{"formula": "ZrSi0.35Ge0.65O4", "sg": "I41/a, #88", "case": "randomly substituted solid solution", "xc": "hybrid DFT (HSE06)", "band gap from the valence band maximum to the conduction band edge near k = (0.39, 0.39, 0.89) [eV]": 6.02, "band gap from the valence band maximum to the conduction band edge near k = (0, 0, 0.64) [eV]": 6.14}
{"formula": "Zn2MoO4(Se0.7Te0.3O3)", "sg": "P21", "case": "random alloy", "xc": "hybrid DFT (HSE06)", "energy gap to the conduction band edge at the zone-boundary point k = (0, 0.5, 0.5) [eV]": 5.12}